{"formula": "ScRu4ZnGa2", "sg": "P4/mmm", "xc": "DFT-r2SCAN", "bulk modulus [GPa]": 193}
{"formula": "amorphous Ge13Sb11Te76", "xc": "r2SCAN with HSE06's shift", "remark": "a learned potential made the glass; this method failed a lab check: Tauc gap, between like materials", "calculated Tauc gap [eV]": 0.555}
{"formula": "AgCd₂GaSe₄", "sg": "I4̄2m, tetragonal", "case": "(110) facet, top layer AgGaSe₂, then Se, from the bulk band edges", "xc": "r2SCAN+rVV10", "surface ionization energy [eV]": 5.8}
{"formula": "L10 NiPd", "sg": "P4/mmm, tetragonal", "xc": "DFT-HSE06", "formation energy [eV per atom]": -0.2}
{"formula": "Li2SrNiH6", "sg": "C2/m", "xc": "DFT-r2SCAN", "Frohlich coupling (hole)": 2.3, "Frohlich coupling (electron)": 2.5}
{"formula": "InAu₂Sb", "sg": "R3̄m, rhombohedral", "case": "uniaxial [11̄00] strain of +0.8%", "xc": "DFT-r2SCAN", "lowest optical phonon at the zone centre (negative if imaginary) [cm⁻¹]": 79.55}
{"formula": "CsPr(CO3)2", "sg": "P-1", "xc": "DFT-r2SCAN", "rms displacement along one axis at 298 K (Cs) [Å]": 0.134, "rms displacement along one axis at 298 K (Pr) [Å]": 0.088, "rms displacement along one axis at 298 K (C) [Å]": 0.102, "rms displacement along one axis at 298 K (O) [Å]": 0.128}
{"formula": "K₃CeP₂", "sg": "Ibam, orthorhombic", "xc": "r2SCAN+rVV10", "field gradient Vzz (P) [×10²¹ V/m²]": 2.94, "field gradient's asymmetry (P)": 0.18}